{"formula": "Sc3Mn2Co7", "sg": "No. 166", "xc": "DFT-r2SCAN", "nearest neighbours (Co–Co) [Å]": 2.38, "nearest neighbours (Mn–Co) [Å]": 2.47, "nearest neighbours (Sc–Co) [Å]": 2.79, "nearest neighbours (Sc–Mn) [Å]": 2.86}
{"formula": "MnPtTe4", "sg": "No. 12", "xc": "r2SCAN+rVV10", "nearest neighbours (Pt–Te) [Å]": 2.69, "nearest neighbours (Mn–Te) [Å]": 2.73}
{"formula": "Hf2Ni9Ge", "sg": "P4/mmm", "xc": "DFT-r2SCAN", "nearest neighbours (Ni–Ge) [Å]": 2.48, "nearest neighbours (Ni–Ni) [Å]": 2.48, "nearest neighbours (Hf–Ni) [Å]": 2.59}
{"formula": "MoPt4Cu", "sg": "No. 12", "xc": "DFT-r2SCAN", "nearest neighbours (Pt–Cu) [Å]": 2.69, "nearest neighbours (Mo–Pt) [Å]": 2.74}
{"formula": "Y2Fe3Al", "sg": "P63/mmc", "xc": "DFT-r2SCAN", "nearest neighbours (Fe–Fe) [Å]": 2.61, "nearest neighbours (Fe–Al) [Å]": 2.67, "nearest neighbours (Y–Fe) [Å]": 3.10}
{"formula": "SrPt4Au8", "sg": "No. 139", "xc": "DFT-r2SCAN", "nearest neighbours (Pt–Au) [Å]": 2.72, "nearest neighbours (Sr–Au) [Å]": 3.16}
{"formula": "IO2F", "sg": "P212121", "xc": "r2SCAN+rVV10", "nearest neighbours (I–O) [Å]": 1.78, "nearest neighbours (I–F) [Å]": 1.93}
{"formula": "Ir5Sn6Bi", "sg": "No. 107", "xc": "DFT-r2SCAN", "nearest neighbours (Ir–Sn) [Å]": 2.63, "nearest neighbours (Ir–Bi) [Å]": 2.68}